{"compound": "amorphous Zr-Ti-O (cation ratio Zr:Ti = 53:47)", "method": "r2SCAN+rVV10", "remark": "a learned potential made the glass", "harmonic heat capacity (100 K) [J/(g K)]": 0.198, "harmonic heat capacity (150 K) [J/(g K)]": 0.319, "harmonic heat capacity (200 K) [J/(g K)]": 0.415, "harmonic heat capacity (250 K) [J/(g K)]": 0.487, "harmonic heat capacity (300 K) [J/(g K)]": 0.539, "harmonic heat capacity (400 K) [J/(g K)]": 0.606}
{"compound": "amorphous zirconium hafnium yttrium titanium oxide (Zr0.33Hf0.27Y0.21Ti0.19O1.895)", "method": "r2SCAN+rVV10", "remark": "a learned potential made the glass", "harmonic heat capacity (500 K) [J/(g K)]": 0.473, "harmonic heat capacity (600 K) [J/(g K)]": 0.489}
{"compound": "amorphous hafnium lanthanum aluminum zirconium oxide (Hf0.42La0.31Al0.15Zr0.12O1.77)", "method": "r2SCAN+rVV10", "remark": "a learned potential made the glass", "harmonic heat capacity (500 K) [J/(g K)]": 0.385, "harmonic heat capacity (600 K) [J/(g K)]": 0.397}
{"compound": "amorphous Ge-S-Te-Se (23 at.% S, 22 at.% Te and 11 at.% Se, balance Ge)", "method": "r2SCAN+rVV10", "remark": "a learned potential made the glass", "harmonic heat capacity (500 K) [J/(g K)]": 0.320, "harmonic heat capacity (600 K) [J/(g K)]": 0.323}
{"compound": "amorphous SiYON (27 at.% Si, 10.5 at.% Y, 48.1 at.% O and 14.4 at.% N)", "method": "r2SCAN+rVV10", "remark": "a learned potential made the glass", "harmonic heat capacity (100 K) [J/(g K)]": 0.212, "harmonic heat capacity (150 K) [J/(g K)]": 0.335, "harmonic heat capacity (200 K) [J/(g K)]": 0.438, "harmonic heat capacity (250 K) [J/(g K)]": 0.522, "harmonic heat capacity (300 K) [J/(g K)]": 0.592, "harmonic heat capacity (400 K) [J/(g K)]": 0.694}
{"compound": "amorphous Fe61B24Si15", "method": "r2SCAN meta-GGA", "remark": "a learned potential made the glass", "harmonic heat capacity (500 K) [J/(g K)]": 0.566, "harmonic heat capacity (600 K) [J/(g K)]": 0.579}
{"compound": "amorphous Se-Ge-As (31 at.% Ge and 14 at.% As, balance Se)", "method": "r2SCAN+rVV10", "remark": "a learned potential made the glass", "harmonic heat capacity (500 K) [J/(g K)]": 0.320, "harmonic heat capacity (600 K) [J/(g K)]": 0.322}
{"compound": "amorphous titanium barium niobium oxide (Ti0.38Ba0.31Nb0.31O1.845)", "method": "r2SCAN+rVV10", "remark": "a learned potential made the glass", "harmonic heat capacity (500 K) [J/(g K)]": 0.530, "harmonic heat capacity (600 K) [J/(g K)]": 0.548}
{"compound": "amorphous hafnium aluminum oxide (Hf0.89Al0.11O1.945)", "method": "r2SCAN+rVV10", "remark": "a learned potential made the glass", "harmonic heat capacity (100 K) [J/(g K)]": 0.119, "harmonic heat capacity (150 K) [J/(g K)]": 0.176, "harmonic heat capacity (200 K) [J/(g K)]": 0.223, "harmonic heat capacity (250 K) [J/(g K)]": 0.258, "harmonic heat capacity (300 K) [J/(g K)]": 0.284, "harmonic heat capacity (400 K) [J/(g K)]": 0.318}
{"compound": "amorphous hafnium zirconium strontium oxide (Hf0.6Zr0.33Sr0.07O1.93)", "method": "r2SCAN+rVV10", "remark": "a learned potential made the glass", "harmonic heat capacity (100 K) [J/(g K)]": 0.134, "harmonic heat capacity (150 K) [J/(g K)]": 0.201, "harmonic heat capacity (200 K) [J/(g K)]": 0.254, "harmonic heat capacity (250 K) [J/(g K)]": 0.293, "harmonic heat capacity (300 K) [J/(g K)]": 0.321, "harmonic heat capacity (400 K) [J/(g K)]": 0.356}
{"compound": "amorphous Al41Si35Ba24 oxide", "method": "r2SCAN+rVV10", "remark": "a learned potential made the glass", "harmonic heat capacity (500 K) [J/(g K)]": 0.673, "harmonic heat capacity (600 K) [J/(g K)]": 0.708}
{"compound": "Fe-P glass (23 at.% P, balance Fe)", "method": "r2SCAN meta-GGA", "remark": "a learned potential made the glass", "harmonic heat capacity (500 K) [J/(g K)]": 0.478, "harmonic heat capacity (600 K) [J/(g K)]": 0.484}
{"compound": "amorphous Si61Y39 oxynitride with 57% N", "method": "r2SCAN+rVV10", "remark": "a learned potential made the glass", "harmonic heat capacity (500 K) [J/(g K)]": 0.679, "harmonic heat capacity (600 K) [J/(g K)]": 0.716}
{"compound": "amorphous zirconium aluminum niobium yttrium oxide (Zr0.36Al0.26Nb0.23Y0.15O1.91)", "method": "r2SCAN+rVV10", "remark": "a learned potential made the glass", "harmonic heat capacity (100 K) [J/(g K)]": 0.188, "harmonic heat capacity (150 K) [J/(g K)]": 0.299, "harmonic heat capacity (200 K) [J/(g K)]": 0.388, "harmonic heat capacity (250 K) [J/(g K)]": 0.455, "harmonic heat capacity (300 K) [J/(g K)]": 0.505, "harmonic heat capacity (400 K) [J/(g K)]": 0.570}
{"compound": "amorphous HfZrON (30.8 at.% Hf, 7.7 at.% Zr, 30.8 at.% O and 30.8 at.% N)", "method": "r2SCAN+rVV10", "remark": "a learned potential made the glass", "harmonic heat capacity (100 K) [J/(g K)]": 0.116, "harmonic heat capacity (150 K) [J/(g K)]": 0.168, "harmonic heat capacity (200 K) [J/(g K)]": 0.210, "harmonic heat capacity (250 K) [J/(g K)]": 0.242, "harmonic heat capacity (300 K) [J/(g K)]": 0.265, "harmonic heat capacity (400 K) [J/(g K)]": 0.295}
{"compound": "amorphous zirconium scandium aluminum niobium oxide (Zr0.66Sc0.22Al0.06Nb0.06O1.89)", "method": "r2SCAN+rVV10", "remark": "a learned potential made the glass", "harmonic heat capacity (100 K) [J/(g K)]": 0.185, "harmonic heat capacity (150 K) [J/(g K)]": 0.299, "harmonic heat capacity (200 K) [J/(g K)]": 0.389, "harmonic heat capacity (250 K) [J/(g K)]": 0.456, "harmonic heat capacity (300 K) [J/(g K)]": 0.504, "harmonic heat capacity (400 K) [J/(g K)]": 0.564}